Simulation summary

Mg30CrVO32 (space group P4/mmm) by r2SCAN+U => hole mass (along c) 13 m_e
monoclinic CuPtCl4 (space group C2/c) by r2SCAN+U+rVV10 => nearest neighbours (Cu–Cl) 2.26 Å, nearest neighbours (Pt–Cl) 2.29 Å
trigonal Sr3Au2Zn2Sb4 (space group P-3m1) by r2SCAN+rVV10 => states at Fermi level with spin-orbit coupling 0.04 per eV per atom
monoclinic C5H9N3 (space group P2_1/c) by r2SCAN+rVV10 => elastic constant (C11) 37.2 GPa, elastic constant (C12) 7.4 GPa, elastic constant (C13) 7.1 GPa, elastic constant (C22) 43.6 GPa, elastic constant (C23) 7.4 GPa, elastic constant (C33) 21.4 GPa
tetragonal Ti3CrPt12 (space group P4/mmm) by r²SCAN => volume 15.0 Å³ per atom
monoclinic AgCu2F6 (space group C2/m) by r2SCAN+U => mean Bader charge (Ag) 1.30 e, mean Bader charge (Cu) 1.44 e, mean Bader charge (F) -0.70 e
rhombohedral Y3Pt8Ag (space group R3m) by r²SCAN => volume 18.3 Å³ per atom
tetragonal RhPd3Pt2 (space group P4/mmm) by r²SCAN => absorption of a small sphere in water (400 to 700 nm) 11 μm²/μm³, absorption of a small sphere in water (700 to 1350 nm) 2.2 μm²/μm³
orthorhombic Pt2Sb(012) surface (space group Pnma) by r²SCAN => surface energy 0.63 J/m²
tetragonal Hf4NbPd3 (space group P4/mmm) by r²SCAN => plasma frequency 4.39 eV, rms Fermi velocity 3.78 ×10⁵ m/s, resistivity times mean free path 10.4 ×10⁻¹⁶ Ω m², lowest plasma frequency 3.05 eV, highest plasma frequency 4.93 eV, resistivity times mean free path along best axis 8.34 ×10⁻¹⁶ Ω m²
cubic NiAg7 (space group Fm-3m) by LDA => formation energy 0.09 eV per atom
rhombohedral Pd3Se2(10-11) surface (space group R32) by the study of adsorption in HSE06+D4 (starting from r2SCAN's structures) => adsorption energy of OH by HSE06+D4 1.07 eV, adsorption energy of O by HSE06+D4 2.33 eV, adsorption energy of O less that of OH by HSE06+D4 1.26 eV